{"formula": "α-caesium antimony chloride", "sg": "No. 164", "xc": "PBE", "volume of the conventional unit cell [Å³]": 505.3, "number of atoms in the cell": 14, "volume per atom [Å³]": 36.09}
{"formula": "KNaMn2O4", "sg": "C2/m", "xc": "r²SCAN+rVV10", "volume of the conventional unit cell [Å³]": 197.8, "number of atoms in the cell": 16}